Simulation summary

Ba$_2$MnAl$_2$O$_6$ (space group #166)
functional: OFR2
largest spin moment on one atom: 4.353 μB

CsRb3Ni2O4 (space group Amm2)
functional: PBEsol
largest spin moment on one atom: 1.206 μB